Computed values

According to r²SCAN with HSE06 band edges, an In vacancy defect (VIn) in InSiO3 (space group #162) (at the chemical potential limit most favorable to the defect) has a ΔH_f (E_F = E_VBM + E_g/2) of 5.61 eV.

According to r²SCAN with HSE06 band edges, an O atom occupying an As lattice site (OAs) in calcium gallium arsenide (Ca5Ga2As6) (space group #55) (4h site at (0.02, 0.41, 0.5), under the most favorable growth conditions for the defect) (remark: further charges may be stable) has a ΔH_f (E_F = E_VBM + E_g/2) of 0.99 eV.

According to r²SCAN with HSE06 band edges, a H interstitial defect (H_{i}) in YAB (YAl3(BO3)4) (at the chemical potential limit most favorable to the defect) has a ΔH_f (E_F = E_VBM + E_g/2) of 1.80 eV.

According to r²SCAN with HSE06 band edges, a Li atom occupying a Sr lattice site (LiSr) in barium strontium oxide (BaSrO2) (space group #166) (at the chemical potential limit most favorable to the defect) has a ΔH_f (E_F = E_VBM + E_g/2) of 0.77 eV.

According to r²SCAN+rVV10 with HSE06 band edges, a F atom occupying a S lattice site (FS) in r-BS (at the chemical potential limit most favorable to the defect) has a ΔH_f (E_F = E_VBM + E_g/2) of 3.42 eV.

At the r²SCAN+rVV10 with HSE06 band edges level, a La atom occupying a Ba lattice site (LaBa) in CaAl2Si2-type BaCd2As2 (at the chemical potential limit most favorable to the defect) shows a ΔH_f (E_F = E_VBM + E_g/2) of -0.09 eV.

According to r²SCAN with HSE06 band edges, a Si atom occupying a Ga lattice site (SiGa) in gallium aluminum arsenide (Ga7AlAs8) (space group #216) (Wyckoff 4a (0, 0, 0), at the chemical potential limit that most favors the defect) (remark: further charges may be stable) has a ΔH_f (E_F = E_VBM + E_g/2) of 0.36 eV.

According to r²SCAN with HSE06 band edges, a Cu interstitial defect (Cu_{i}) in beta-PtO2 (atomic chemical potentials pinned by the products of host decomposition) has a ΔH_f (E_F = E_VBM + E_g/2) of 3.41 eV.